When LaCo2Ga (No. 166) is calculated with DFT-r2SCAN, the ε″ (interband, 0.5 eV) is 64, the ε″ (interband, 0.75 eV) is 37, the ε″ (interband, 1 eV) is 26, the ε″ (interband, 1.25 eV) is 23, the ε″ (interband, 1.5 eV) is 24 and the ε″ (interband, 2 eV) is 18.
When TaVMn2Fe2Ge2 (No. 115) is calculated with DFT-r2SCAN, the ε″ (interband, 0.5 eV) is 42, the ε″ (interband, 0.75 eV) is 34, the ε″ (interband, 1 eV) is 37, the ε″ (interband, 1.25 eV) is 35, the ε″ (interband, 1.5 eV) is 33 and the ε″ (interband, 2 eV) is 26.
We ran DFT-r2SCAN on Mg6RhCu5 (No. 65) and found that its ε″ (interband, 3 eV) is 6.9 and its ε″ (interband, 5 eV) is 4.0.
When CaLaPd5As2 (No. 123) is calculated with DFT-r2SCAN, the ε″ (interband, 0.5 eV) is 57, the ε″ (interband, 0.75 eV) is 37, the ε″ (interband, 1 eV) is 33, the ε″ (interband, 1.25 eV) is 34, the ε″ (interband, 1.5 eV) is 22 and the ε″ (interband, 2 eV) is 16.